DFT results

| crystal | space group | case | functional | result |
|---|---|---|---|---|
| Ba2LuRuO6 | Fm-3m | - | DFT (r2SCAN) | energy liberated on incorporation of CO2 1.39 eV per molecule; CO2 uptake by weight in the first reaction step 10.2 % |
| alpha-lithium aluminium oxide | R-3m | species: CO2 H2O | DFT (r2SCAN) | energy liberated on incorporation of CO2 1.22 eV per molecule; CO2 uptake by weight in the first reaction step 26.7 %; energy liberated on incorporation of H2O 0.66 eV per molecule; H2O uptake by weight in the first reaction step 82.0 % |